Simulation summary

compound; symmetry; method; result; experiment
tetragonal GaIr6Ru; P4/mmm; r2SCAN; "shear modulus 178 GPa; Young's modulus 452 GPa; Poisson ratio 0.27; density 19.5 g/cm³; hydrostatic bulk modulus 332 GPa; universal anisotropy index 0.15"; -
orthorhombic CrInMnO4; Imma; r2SCAN+U; "shear modulus 60.7 GPa; Young's modulus 162 GPa; Poisson ratio 0.33; density 5.66 g/cm³; hydrostatic bulk modulus 162 GPa; universal anisotropy index 0.34"; -
hexagonal CInV2; P63/mmc; PBEsol; "shear modulus 115 GPa; Young's modulus 282 GPa"; -
rorisite (calcium chloride fluoride); P4/nmm; r2SCAN; "shear modulus 29.6 GPa; Young's modulus 75.5 GPa; Poisson ratio 0.28; density 3.06 g/cm³; hydrostatic bulk modulus 53.7 GPa; universal anisotropy index 1.1"; -
monoclinic Pt3RhSn4; P2/m; r2SCAN; "shear modulus 49.4 GPa; Young's modulus 133 GPa; Poisson ratio 0.35; density 12.1 g/cm³; hydrostatic bulk modulus 145 GPa; universal anisotropy index 1.7"; -
monoclinic AgP2S6V; P2/c; r2SCAN+rVV10; "shear modulus 14.8 GPa; Young's modulus 38.3 GPa; Poisson ratio 0.30; density 3.35 g/cm³; hydrostatic bulk modulus 25.7 GPa; universal anisotropy index 3.2"; -
cubic Co4Fe3Ga; Im-3m; r2SCAN; "shear modulus 114 GPa; Young's modulus 288 GPa"; -
rhombohedral AcB2C; R-3m; r2SCAN; "shear modulus 93 GPa; Young's modulus 225 GPa"; -
monoclinic CuO8P2Sr2; C2/m; r2SCAN; "shear modulus 31.2 GPa; Young's modulus 82.0 GPa; Poisson ratio 0.31; density 3.85 g/cm³; hydrostatic bulk modulus 71.7 GPa; universal anisotropy index 1.7"; -
monoclinic BiO2Rb; C2/c; r2SCAN; "shear modulus 15.6 GPa; Young's modulus 39.4 GPa; Poisson ratio 0.26; density 6.34 g/cm³; hydrostatic bulk modulus 22.6 GPa; universal anisotropy index 2.4"; -
Y2Mg7; R-3m; r2SCAN; "shear modulus 27.7 GPa; Young's modulus 68.1 GPa; Poisson ratio 0.23; density 2.53 g/cm³; hydrostatic bulk modulus 42.2 GPa; universal anisotropy index 0.02"; -
MnPd5Si; P4/mmm; r2SCAN; "shear modulus 62.8 GPa; Young's modulus 167 GPa; Poisson ratio 0.33; density 9.71 g/cm³; hydrostatic bulk modulus 166 GPa; universal anisotropy index 0.36"; -
cubic Fe2IrSi; F-43m; r2SCAN; shear modulus 71 GPa; -
monoclinic CdCu9K2O26V6; Pm; r2SCAN+U; "shear modulus 24 GPa; Young's modulus 67 GPa"; -
tetragonal rubidium uranate (Rb2UO4); I4/mmm; r2SCAN; "shear modulus 26.9 GPa; Young's modulus 70.0 GPa; Poisson ratio 0.30; density 5.92 g/cm³; hydrostatic bulk modulus 56.1 GPa; universal anisotropy index 3.0"; -
KTeO3; Fm-3m; r2SCAN; "shear modulus 88 GPa; Young's modulus 220 GPa"; -
C16H12N2NiO5; P-1; r2SCAN+rVV10; "shear modulus 6.2 GPa; Young's modulus 16.3 GPa; Poisson ratio 0.31; density 1.70 g/cm³; hydrostatic bulk modulus 11.9 GPa; universal anisotropy index 4.5"; -
CrB-type ScSi; Cmcm; r2SCAN; "shear modulus 76.0 GPa; Young's modulus 184 GPa; Poisson ratio 0.21; density 3.35 g/cm³; hydrostatic bulk modulus 107 GPa; universal anisotropy index 0.55"; density 3.36 g/cm³ (CrB type)
orthorhombic BaClO2Sb; Cmcm; r2SCAN; "shear modulus 23.3 GPa; Young's modulus 60.2 GPa; Poisson ratio 0.29; density 5.15 g/cm³; hydrostatic bulk modulus 42.7 GPa; universal anisotropy index 2.3"; -
orthorhombic BaGa3O7Y; Cmm2; r2SCAN; "shear modulus 41.8 GPa; Young's modulus 110 GPa; Poisson ratio 0.32; density 5.27 g/cm³; hydrostatic bulk modulus 102 GPa; universal anisotropy index 1.1"; -
trigonal Al2GeSe4; P-3m1; r2SCAN+D4; "shear modulus 19 GPa; Young's modulus 48 GPa"; -
NbGa3; I4/mmm; r2SCAN+rVV10; "shear modulus 102 GPa; Young's modulus 246 GPa"; -
triclinic O28Si8WY7; P1; r2SCAN; "shear modulus 64 GPa; Young's modulus 169 GPa"; -
monoclinic ordered Sn0.5Ge0.5F3; C2/c; r2SCAN; "shear modulus 18.3 GPa; Young's modulus 43.1 GPa; Poisson ratio 0.18; density 4.61 g/cm³; hydrostatic bulk modulus 21.8 GPa; universal anisotropy index 2.3"; -